First-principles data

A neutral Zr vacancy in Zr4Ta2C5 (C2/m) (Zr-rich) was studied in r2SCAN meta-GGA, where its formation energy equals 5.81 eV. Within DFT (PBEsol), a neutral vacant platinum site (next to 8 Pt and 4 Y) in YHfPt6 (P4/mmm) (32-atom cell, chemical potentials of the pure elements) is found to have a formation energy of 1.96 eV. A neutral vacant zinc site (next to 3 Zn) in Y2PtZn3 (Pmm2) (24-atom cell, chemical potentials of the pure elements) was studied in HSE06 hybrid DFT (remark: doubtful: it includes the strain energy of another functional's geometry), where its formation energy equals 1.45 eV. Within PET-OMat-S (machine-learned potential), a neutral vacant silicon site (6-fold site) in Nb10Si7 (P-31m) (in the niobium-rich limit, using a cell of 34 atoms) is found to have a formation energy of -0.42 eV. Within r2SCAN+D3(BJ)-ATM, a neutral vacant magnesium site in CsMg2Zn2As3 (P-4m2) (32-atom cell, chemical potentials of the pure elements) is found to have a formation energy of 2.85 eV. Within r2SCAN+D3(BJ)-ATM, a neutral vacant selenium site (site 5 of 8) in Hf4ZrSe8Te2 (P3m1) (45-atom cell, chemical potentials of the pure elements) is found to have a formation energy of 3.59 eV. A neutral vacant niobium site (site 1 of 3) in ordered Ta0.5Nb1.5C (Pmn2_1) (24-atom cell, chemical potentials of the pure elements) was studied in DFT-LDA (remark: doubtful: it includes the strain energy of another functional's geometry), where its formation energy equals 5.40 eV. A neutral aluminum antisite on the ruthenium site in RuPtAl2 (P4/mmm) (32-atom cell, chemical potentials of the pure elements) was studied in HSE06 hybrid DFT (remark: doubtful: it includes the strain energy of another functional's geometry), where its formation energy equals 2.89 eV. Within r2SCAN meta-GGA, a neutral vacant aluminum site in Co2Al9 (P2_1/c) (2a site (0, 0, 0), Al-rich conditions) is found to have a formation energy of 1.39 eV. A neutral Rh-on-Nb antisite in NbRhNi4 (F-43m) (24-atom cell, from the pure elements) was studied in mBEEF (remark: doubtful: it includes the strain energy of another functional's geometry), where its formation energy equals 1.83 eV. Within AM05, a neutral vacant oxygen site (site 1 of 4) in BaCaSn2O6 (Pmn2_1) (40-atom cell, chemical potentials of the pure elements) (remark: doubtful: it includes the strain energy of another functional's geometry) is found to have a formation energy of 3.66 eV. Within DFT (PBEsol), a neutral vacant magnesium site (site 3 of 3) in Mg3InAlO6 (R3m) (33-atom cell, chemical potentials of the pure elements) is found to have a formation energy of 8.94 eV. A neutral nickel antisite on the aluminum site (site 3 of 9) in Pt5NiAl9 (P3m1) (45-atom cell, chemical potentials of the pure elements) was studied in HSE06 hybrid DFT (remark: doubtful: it includes the strain energy of another functional's geometry), where its formation energy equals 2.21 eV. Within r2SCAN meta-GGA, a neutral vacant germanium site in WGe2 (Pnma) (Wyckoff 4c, x = 0.13, y = 0.25, z = 0.46, germanium-rich) is found to have a formation energy of 2.24 eV. Within SevenNet-l3i5 (machine-learned potential), a neutral In-on-Zn antisite in ZnInNO (Pca21) (32-atom cell, from the pure elements) is found to have a formation energy of 0.49 eV. A neutral vacant titanium site in Ti2Nb3CN4 (P-6m2) (40-atom cell, chemical potentials of the pure elements) was studied in r2SCAN meta-GGA, where its formation energy equals 3.53 eV. A neutral iridium antisite on the gallium site in MnRuIrGa (R3m) (32-atom cell, chemical potentials of the pure elements) was studied in SevenNet-0 (machine-learned potential) (remark: doubtful), where its formation energy equals 1.66 eV. Within r2SCAN meta-GGA, a neutral tin antisite on the titanium site (next to 2 Sn and 10 Ti) in Ti8Sn (I4/mmm) (in the tin-rich limit, using a cell of 27 atoms) is found to have a formation energy of -0.60 eV. Within LAK, a neutral aluminum antisite on the silver site in LiAgAl2S4 (I-42m) (40-atom cell, chemical potentials of the pure elements) (remark: doubtful: it includes the strain energy of another functional's geometry) is found to have a formation energy of 2.65 eV. A neutral vacant tantalum site in TaCo2B4 (Immm) (35-atom cell, chemical potentials of the pure elements) was studied in HSE06 hybrid DFT (remark: doubtful: it includes the strain energy of another functional's geometry), where its formation energy equals 3.91 eV. Within r2SCAN meta-GGA, a neutral Au vacancy in Sr2Au3Ga5 (Ibam) (site 4a at 0 0 0.25, Au-rich) is found to have a formation energy of 1.26 eV. Within MS1, a neutral vacant germanium site (site 3 of 4) in ordered Sn0.3125Ge0.25Si0.4375 (Pm) (32-atom cell, chemical potentials of the pure elements) (remark: doubtful: it includes the strain energy of another functional's geometry) is found to have a formation energy of 0.67 eV. A neutral vacant thallium site in LiMg2Tl (Fm-3m) (Tl-rich) was studied in r2SCAN meta-GGA, where its formation energy equals 1.27 eV. A neutral vacant titanium site in Li2TiN2 (P-3m1) (45-atom cell, chemical potentials of the pure elements) was studied in optB88-vdW (remark: doubtful: it includes the strain energy of another functional's geometry), where its formation energy equals 10.53 eV.